Task: estimate the PET-MAD-S 1.6 (machine-learned potential) result for AgAlS₂ in Pna2₁.
Answer: unit cell volume 341.9 Å³ and number of atoms in the cell 16

Task: estimate the MACE-MPA-0 (machine-learned potential) result for NaLiTa₂O₆ in R3.
Answer: unit cell volume (hexagonal axes) 375.6 Å³ and number of atoms in the cell 30

Task: estimate the DFT-PBEsol result for ordered In₀.₅Ga₀.₅Sb in C222.
Answer: unit cell volume (8 atoms) 197.3 Å³

Task: estimate the DFT-PBE result for HfV₃ in Cmmm.
Answer: cell volume (8 atoms) 125.7 Å³

Q: What does PET-OMat-S (machine-learned potential) give for Rb₂HgSiSe₄ in I4̄2m?
A: The cell volume is 499.7 Å³, the number of atoms in the cell is 16 and the volume per atom is 31.23 Å³.

Task: estimate the DFT-r2SCAN result for Pr2O2S in P-3m1.
Answer: unit cell volume 96.20 Å³ and number of atoms in the cell 5

Q: What does r²SCAN+SOC give for Al₄PAsSb₂ in Cm?
A: The conventional cell volume is 406.4 Å³ and the number of formula units Z is 2.

Task: estimate the DFT-r2SCAN result for Pt3AgP in C2/m.
Answer: unit cell volume (20 atoms) 333.4 Å³ and volume per atom 16.67 Å³

Task: estimate the MACE-MPA-0 (machine-learned potential) result for MgCa₃O₄ in Pmmm.
Answer: unit cell volume (Z = 1) 104.7 Å³ and volume per atom 13.09 Å³

Task: estimate the DFT (LDA) result for Mg6SSe2Te3 in Pm.
Answer: conventional cell volume (Z = 1) 342.0 Å³ and volume per atom 28.50 Å³

Q: What does MACE-MPA-0 (machine-learned potential) give for SnO₂ in R32?
A: The unit cell volume (hexagonal axes, 27 atoms) is 722.7 Å³.

Task: estimate the DFT-PBE result for In₃Ga₃P₂Sb₄ in Cm.
Answer: cell volume (24 atoms) 711.5 Å³

Task: estimate the optB88-vdW result for W2SSe3 in P3m1.
Answer: cell volume V 122.7 Å³ and number of formula units Z 1

Task: estimate the PET-MAD (a learned potential that was trained on r²SCAN), at its own relaxed structure and not DFT's result for fluorite CdF₂.
Answer: unit cell volume 156.0 Å³ and number of atoms in the cell 12

Task: estimate the PET-OMAD-S (machine-learned potential) result for YMoN₃ in C2/c.
Answer: cell volume (Z = 8) 576.7 Å³ and volume per atom 14.42 Å³

Task: estimate the DFT (LDA) result for Zn₃Sb₂ in P3̄m1.
Answer: unit-cell volume 102.9 Å³, number of formula units Z 1 and volume per atom 20.59 Å³